DFT results

## InSnMoO6 in P42nm, at 600 kelvin
r²SCAN+U results
size of cubic forces relative to harmonic forces in per cent for classical thermal motion: 20
Γ_4ph as a percentage of Γ_total for heat-carrying phonons: 8
tunnelling contribution as a percentage of thermal conductivity: 9

## Gd4SiTe3 in I4/mmm
r²SCAN results
enthalpy of formation: -1.42 eV/atom

## MgPdF6 in R-3
r²SCAN results
enthalpy of formation: -2.36 eV/atom

## Y8FeGa2 in C2/m
r²SCAN results
g(EF): 0.83 per eV per atom

## LuNbO4 in P2/c
r²SCAN results
electron Fröhlich coupling constant: 3.66
polaronic binding energy of a conduction electron: 273 meV
polaron-renormalized electron effective mass: 6.3 mₑ
hole–LO-phonon Fröhlich coupling αh: 3.28
Eb (hole polaron): 244 meV
polaronic hole mass: 4.6 mₑ

## PdTeSe in P3m1
r²SCAN+rVV10 results
DOS at EF with SOC: 0.43 per eV per atom

## In7AlP8 in F-43m, Sn_In center, Wyckoff site 4a, x = 0, y = 0, z = 0
r²SCAN+rVV10 with HSE06 band edges results
(1+/0) defect level above the top of the valence band: 1.69 eV
(1+/0) defect level below the bottom of the conduction band: 0.01 eV

## TlIn(CO3)2 in C2/c
r²SCAN results
distance to the convex hull: 0.0 meV atom⁻¹
cohesion energy: 5.17 eV/atom
D_calc: 5.46 g/cm3
ΔEf with SOC: -1.474 eV/atom

## K2PbCl4 in Pbam
r²SCAN+rVV10 results
K0: 21 GPa

## Ta3V3Ir2 in Pmm2
r²SCAN results
unscreened intraband plasma energy: 3.69 eV
lowest volume plasmon energy Ep: 23.60 eV
localised surface plasmon Q factor (−ε1/ε2) for 633 nm light: 0.06
solar-weighted absorptance of an optically thick sample: 35 %
visible light transmittance of a 10 nm film: 11 %
spectral width of the hyperbolic regime: 0.00 eV

## YTaO4(010) with a Ru(0001) overlayer
r²SCAN+rVV10 with HSE06 band edges results
n-type Schottky barrier height: 1.39 eV

## KLi2ScI6 in R3
r²SCAN+rVV10 results
computed minimum direct energy gap: 2.74 eV
bandgap calculated with spin–orbit coupling (SOC): 2.43 eV

## BaMgTe2 in R3m
GGA-PBEsol results
lowest zone-center optical phonon frequency (negative if imaginary): 74.43 cm⁻¹
ε∞ (isotropic average): 7.793
zero-frequency electronic refractive index (directional average): 2.792
double refraction (ne − no): 0.199

## BaLa2CrO5 in Immm
r²SCAN+U results
minimum chromium–oxygen bond distance d_min: 1.93 Å
minimum lanthanum–oxygen bond distance d_min: 2.40 Å
minimum barium–oxygen bond distance d_min: 3.03 Å

## In2Ga2PAs3 in Cc, P1 ordering, 58% unlike pairs
HSE results
computed energy gap: 0.83 eV

## LaCrS3 in Pnma, (100) surface, outermost layer S, subsurface La, from the bulk band edges
r²SCAN results
surface EA: 4.76 eV

## YBiO3 in Pnma, Bi_i center, under the most favorable growth conditions for the defect
r²SCAN with HSE06 band edges results
remark: further charges may be stable
ΔHf (EF = E_VBM + Eg/2): 5.80 eV

## HfZrSnS6 in R3, P = 2 GPa
PET-OMAD-S+D3(BJ) (machine-learned potential) results
volume: 19.9 Å³ per atom

## Ga2Al3N5 in Imm2
r²SCAN results
me*: 0.27 mₑ

## Pd3Se2 in Cmcm
r²SCAN results
reflectance at a wavelength of 450 nm: 44 %
reflectance at a wavelength of 550 nm: 58 %
reflectance at a wavelength of 633 nm: 66 %
reflectance at a wavelength of 650 nm: 68 %

## ZrNiSi in P4/nmm, Pt_Ni center, site fraction 1/8
HSE results
substitution energy: -0.64 eV

## GaN covered by a-Al0.9Si0.1O0.34N0.8
r²SCAN with hybrid band edges results
remark: a learned potential made the glass
valence band offset (GaN relative to Al0.9Si0.1O0.34N0.8): -0.315 eV

## U3Fe2Ge7 in Cmmm
r²SCAN results
average U Bader charge: 1.45 e
average Fe Bader charge: -0.23 e
average Ge Bader charge: -0.55 e

## Ca2Pd3Zn in R-3m, (20-25) surface
r²SCAN results
E_surf: 1.07 J/m2

## TaCo2Ni in I-4m2, (100) surface, 9.0 Å slab
r²SCAN results
magnetic moment: 0.67 μB/atom

## Cs2AgF8 in C2/m
r²SCAN results
number of electrons in occupied 5p states per Cs atom: 6.0
centroid of the occupied Cs 5p PDOS (E_VBM = 0): -4.97 eV
number of electrons in occupied 4d states per Ag atom: 8.4
centroid of the occupied Ag 4d PDOS (E_VBM = 0): -6.20 eV
number of electrons in occupied 2p states per F atom: 5.5
centroid of the occupied F 2p PDOS (E_VBM = 0): -2.34 eV

## NiSi3P4 in I-42m
r²SCAN results
remark: signs depend on the cell's orientation
piezoelectric constant d14: -6.6 pC/N
piezoelectric constant d36: -7.3 pC/N

## CaPuO4 in R-3m, (11-20) surface, 7.7 Å slab
PBEsol+U results
magnetic moment: 0.33 μB/atom

## Nb2RhIr in P4/mmm
r²SCAN results
main component Vzz of the EFG tensor at Nb: 1.99 ×10²¹ V/m²
size of the Nb NMR quadrupolar coupling CQ: 15.4 MHz
Nb NQR frequency ν_NQR (highest line): 2.56 MHz
main component Vzz of the EFG tensor at Rh: 4.14 ×10²¹ V/m²
Rh quadrupolar asymmetry parameter ηQ: 0.00

## Th5BS4 in I4/m
r²SCAN results
DOS at EF with SOC: 0.50 per eV per atom

## RuCo4Ni3 in Pmmm
GGA-PBEsol results
computed energy gap: 0.00 eV

## Lu6WO12 in R-3, H_i center
r²SCAN with HSE06 band edges results
number of unpaired spins in charge state +1: 0.00
number of unpaired spins in charge state 0: 1
number of unpaired spins in charge state -1: 0.00